Q: What does DD-PBE0 give for CTe2 (Pbcn) (+1.2% biaxial strain in the (001) plane)?
A: The calculated minimum vertical band gap is 1.979 eV.

Q: What does r²SCAN and r²SCAN+rVV10 give for YAgTe2 (P-421m)?
A: The max. EO coefficient rij is 0.90 pm/V, the max. electro-optic FOM (n³r) is 26.7 pm/V and the max. EO figure of merit n³r/εr (εr parallel to the field) is 1.51 pm/V.